Simulation summary

r²SCAN run on Sr2Ir3O8 (C2/m, No. 12) finished: cell volume (Z = 2) = 364.3 Å³, volume per atom = 14.01 Å³
r2SCAN+rVV10 run on CsInI2 (R-3m) finished: cell volume (hexagonal axes, Z = 3) = 581.0 Å³, volume per atom = 48.42 Å³
r²SCAN run on MgNi2O4 (Fd-3m, No. 227) finished: cell volume (56 atoms) = 552.2 Å³, volume per atom = 9.860 Å³
MACE-MPA-0+D3(BJ) (machine-learned potential) run on GaSeH (P1) (remark: doubtful) finished: cell volume = 121.6 Å³, number of atoms in the cell = 6, volume per atom = 20.27 Å³
PET-OMat-S (machine-learned potential) run on PbSi5N8 (R-3m, No. 166) finished: cell volume (hexagonal axes, 42 atoms) = 403.9 Å³
r²SCAN run on cubic BaTiO3 (Pm-3m) finished: cell volume = 63.85 Å³, number of atoms in the cell = 5
LDA run on ordered AlAs0.5Sb0.5 (R3m, No. 160) finished: cell volume (hexagonal axes, 12 atoms) = 306.5 Å³
r²SCAN run on FeCo (R-3m, No. 166) finished: cell volume (hexagonal axes, 6 atoms) = 69.42 Å³
GGA-PBEsol run on Cs2MgI3Cl (Immm, No. 71) finished: cell volume (14 atoms) = 561.5 Å³
GGA-PBEsol run on YInOSe2 (P4/nmm, No. 129) finished: cell volume (Z = 2) = 207.2 Å³, volume per atom = 20.72 Å³
GGA-PBEsol run on TiNb2Ru5Al2 (P4/mmm, No. 123) finished: cell volume = 143.3 Å³, number of formula units Z = 1
r2SCAN+U run on KBaNpO4 (I4mm) finished: cell volume (Z = 2) = 255.8 Å³
MACE-MPA-0 (machine-learned potential) run on Mg3MnSn2Br18 (P-1) finished: cell volume = 708.2 Å³, number of formula units Z = 1
r²SCAN run on YAgSTe (Pmm2, No. 25) finished: cell volume = 103.6 Å³, number of formula units Z = 1, volume per atom = 25.90 Å³
rVV10 run on HfTaSe3Te (Pm, No. 6) finished: cell volume = 304.6 Å³, number of atoms in the cell = 12
r2SCAN+rVV10 run on Y4RuTe3 (Cmmm) finished: cell volume (16 atoms) = 451.4 Å³
MACE-MPA-0+D3(BJ) (machine-learned potential) run on SrAl2ZrO6 (P4/mmm) finished: cell volume (10 atoms) = 100.9 Å³
MACE-MPA-0 (machine-learned potential) run on Au2AgSn (Pm) (remark: doubtful) finished: cell volume (Z = 1) = 82.72 Å³
r²SCAN run on FeRhPdPt (I-4m2) finished: cell volume (Z = 2) = 114.1 Å³
vdW-DF3-opt1 run on LaNi3Si (P4mm) finished: cell volume = 77.40 Å³, number of formula units Z = 1
r²SCAN run on RuPd15B8 (Cm, No. 8) finished: cell volume = 606.7 Å³, number of formula units Z = 2
mBEEF run on BeZnS2 (I-42d, No. 122) finished: cell volume = 271.5 Å³, number of formula units Z = 4, volume per atom = 16.97 Å³
PET-MAD-S 1.6 (machine-learned potential) run on Y2Sc2Al3N7 (R-3m, No. 166) finished: cell volume (hexagonal axes) = 458.0 Å³, number of atoms in the cell = 42, volume per atom = 10.91 Å³
GGA-PBEsol run on yttrium scandate (Pnma, No. 62) finished: cell volume (Z = 4) = 241.1 Å³
revTPSS run on Cd2SSe (P-4m2, No. 115) finished: cell volume = 109.5 Å³, number of formula units Z = 1, volume per atom = 27.38 Å³
r2SCAN+U run on Ba3MgFe2O9 (P-3m1, No. 164) finished: cell volume (Z = 1) = 188.1 Å³
LDA run on SnTiBr6 (C2/m, No. 12) finished: cell volume (16 atoms) = 454.8 Å³, volume per atom = 28.43 Å³
r2SCANh run on In6Ga7BiP14 (R3) finished: cell volume (hexagonal axes, Z = 3) = 1955 Å³, volume per atom = 23.27 Å³
GGA-PBEsol run on Be2ZnHgSe4 (I-4) finished: cell volume (16 atoms) = 329.8 Å³, volume per atom = 20.62 Å³
rVV10 run on Br (C2/m) finished: cell volume = 128.4 Å³, number of atoms in the cell = 4
SevenNet-l3i5 (machine-learned potential) run on Ba2ZrHfO6 (Fm-3m, No. 225) finished: cell volume (40 atoms) = 605.2 Å³, volume per atom = 15.13 Å³
r²SCAN run on Ga4Al3NAs6 (R3m, No. 160) finished: cell volume (hexagonal axes, Z = 3) = 890.2 Å³, volume per atom = 21.19 Å³